formula; space group; functional; result
LaRuH5; Immm; DFT (r2SCAN); cell volume (14 atoms) 134.5 Å³
Pt₅IrFe₆; Immm; DFT (r2SCAN); "volume of the unit cell (24 atoms) 331.7 Å³; volume per atom 13.82 Å³"
GeSiO₄; P2₁; MACE-MPA-0 (machine-learned potential); "volume of the conventional unit cell 190.4 Å³; number of atoms in the cell 12; volume per atom 15.87 Å³"
NaS; F4̄3m; PBE+D3(BJ); "cell volume V 242.7 Å³; number of atoms in the cell 8"
AlGeSe; R-3m; r2SCAN+rVV10; "volume of the unit cell (hexagonal axes) 436.0 Å³; number of formula units Z 6; volume per atom 24.22 Å³"
GaIn₄Sb₅; I4̄; DFT (r2SCAN); "conventional cell volume 676.6 Å³; number of formula units Z 2"
La₂AsBi; R3̄m; hybrid DFT (HSE06); "unit cell volume (hexagonal axes) 393.6 Å³; number of formula units Z 3"
Cu₃La₃Sb₄; I4̄3d; PET-OMat-S (machine-learned potential); "unit cell volume 967.5 Å³; number of atoms in the cell 40"
CdHg3S2TeSe; Amm2; DFT (PBEsol); "cell volume 453.8 Å³; number of formula units Z 2"
ZnNi₄La; Cmmm; SCAN+rVV10; unit cell volume (Z = 2) 170.0 Å³
AgO; P21/c; hybrid DFT (HSE06); "volume of the unit cell 111.9 Å³; number of formula units Z 4"
CuGaInO₄; R3m; DFT (PBEsol); volume of the conventional unit cell (hexagonal axes, Z = 3) 243.2 Å³